Computed values

Au$_3$Cu$_5$Sn$_8$ (P$\bar{3}$m1, No. 164) by PBEsol => conventional cell volume 316.9 Å³, number of formula units Z 1
FeCuZn$_6$ (P4/mmm, No. 123) by HSE06 (remark: not the ground state) => conventional cell volume 110.8 Å³, number of formula units Z 1, volume per atom 13.86 Å³
ordered In$_{0.5}$Al$_{0.5}$N (Cm, No. 8) by PBEsol => conventional cell volume 204.3 Å³, number of atoms in the cell 16
Co$_3$Pt$_2$Ni$_3$ (Pmmm, No. 47) by EAM (force field) => conventional cell volume (8 atoms) 93.19 Å³